Computed values

Compound & Symmetry & System & Functional & Mean tensile surface stress (τ$_{11}$ + τ$_{22}$)/2 [N/m] \\
\hline
Cd3ZnS4 & P-43m & (100) surface, ending in half a plane of Cd over 2 S & r2SCAN & -0.2 \\